Computed values

compound; space group; case; method; remark; result
GaZn3Ti2; Pmm2, orthorhombic; -; r2SCAN meta-GGA; -; "interband ε2 (3 eV) 11; interband ε2 (5 eV) 22"
rubidium calcium bromide; Pnma, orthorhombic; (0 1 0) face, terminated by half a layer of RbBr over Br; r2SCAN+rVV10; -; "filled surface states above valence top 0.63 eV; empty surface states below conduction bottom 0.17 eV; tensile surface stress averaged over directions 0.1 N/m"
HfSb; Cmcm, orthorhombic; -; vdW-DF-cx; -; formation energy -0.59 eV per atom
MnCuLa2O6; C2/m, monoclinic; -; r2SCAN+U shifted to the HSE06 gap; -; "refractive index at long wavelengths 2.32; electronic permittivity 5.39; refractive index at 589 nm 2.42; birefringence at long wavelengths 0.079; birefringence at 589 nm 0.090; Abbe number 16"
TiCuInCl6; P312, trigonal; -; HSE06 hybrid DFT; -; volume 27.5 Å³ per atom
Cu6Pd; R-3m, rhombohedral; -; r2SCAN meta-GGA; -; "interband ε2 (3 eV) 7.1; interband ε2 (5 eV) 5.2"
MoBa3O6; C2/m, monoclinic; mobile electrons; r2SCAN + SOC; -; "Seebeck coefficient at 600 K (doping 1e+18 per cm³) -643 μV/K; Seebeck coefficient at 600 K (doping 1e+19 per cm³) -446 μV/K; Seebeck coefficient at 600 K (doping 1e+20 per cm³) -261 μV/K; Seebeck coefficient at 600 K (doping 1e+21 per cm³) -113 μV/K"
In7P2As4Sb; R3m; -; N12; -; volume 28.0 Å³ per atom
ScLuGdH3O3; Imm2, orthorhombic; -; r2SCAN meta-GGA; -; bulk modulus 142 GPa
ZnGa2O4 (110)/MgAl2O4 (110); -; -; r2SCAN+rVV10 with HSE06 band edges; -; "valence offset (film less substrate) 0.261 eV; conduction offset (film less substrate) -2.59 eV"
MoRh5; Cmmm; -; r2SCAN meta-GGA; -; "width of hyperbolic range 0.00 eV; mean interband ε2 from 800 to 2500 nm 103"
diamond-cubic germanium; -; Ga_Ge–v_Ge complex; HSE06 hybrid DFT; -; "binding energy (positive if they attract) (Ga_Ge(-1) + v_Ge(0) + h⁺ → Ga_Ge–v_Ge(0)) 0.71 eV; binding energy (positive if they attract) (Ga_Ge(-1) + v_Ge(0) → Ga_Ge–v_Ge(-1)) 0.57 eV; binding energy (positive if they attract) (Ga_Ge(-1) + v_Ge(-1) → Ga_Ge–v_Ge(-2)) 0.37 eV; binding energy (positive if they attract) (Ga_Ge(-1) + v_Ge(-2) → Ga_Ge–v_Ge(-3)) 0.12 eV"
Mg5Cd6; Cmmm; (101) surface; r2SCAN meta-GGA; -; work function 3.86 eV
AlSbSe3; Cmc2_1, orthorhombic; -; rev-vdW-DF2; -; formation energy -0.54 eV per atom
La2SnO2S2; R-3m; -; r2SCAN with the gap of HSE06, with independent particles; -; "film's extinction coefficient k at 193 nm 2.21; film's refractive index n at 193 nm 1.72"
NiSn2F6; P-3, trigonal; spins ferromagnetic; r2SCAN+rVV10; -; net magnetic moment 0.22 μB per atom
VCa3N3; Cmcm, orthorhombic; Va_V center; HSE06 hybrid DFT; -; "transition level above valence band (+3/+2) 0.47 eV; transition level below conduction band (+3/+2) 1.41 eV"
Sr6AsP2Cl3; C2/m, monoclinic; -; r2SCAN+rVV10 shifted to the HSE06 gap; -; "computed onset above band gap 0.18 eV; onset of direct absorption at 10 per μm 2.59 eV; direct absorption at 589 nm 0.00 per μm; efficiency of an ideal solar cell 0.5 μm thick by direct absorption 15.1 %"
NbTeSe; P3m1, trigonal; -; r2SCAN, for the best-conducting or the mean polarisation; -; photon energy at which transitions between bands give an ε2 of 1 for the best-conducting or the mean polarisation 0.57 eV
D022 Ni3V; -; -; GGA-PBEsol; -; "resistivity from phonons at 300 K (in the basal plane) 14.12 μΩ cm; resistivity from phonons at 300 K (along c) 13.49 μΩ cm; electron-phonon coupling constant λ 0.189; electrons' mean free path at 300 K 9.278 nm"
Ca2Ga2SiO8H2; I-42m, tetragonal; free holes; r2SCAN + SOC; The holes are so heavy that they may hop rather than move in bands, which the calculation assumes; "highest power factor over relaxation time (300 K) 7.0 ×10¹⁰ W/(m K² s); highest power factor over relaxation time (600 K) 5.5 ×10¹⁰ W/(m K² s); highest power factor over relaxation time (900 K) 4.8 ×10¹⁰ W/(m K² s)"
Heusler SnHfRu2; -; -; r2SCAN meta-GGA; -; formation energy -0.69 eV per atom
rutile germania; -; Si_Ge–Si_Ge complex; r2SCAN meta-GGA; -; lowest energy found relative to the nearest pair (charge 0, 4.41 Å apart) -0.04 eV
La2IrAl3; P63/mmc; -; r2SCAN meta-GGA; -; bulk modulus 80 GPa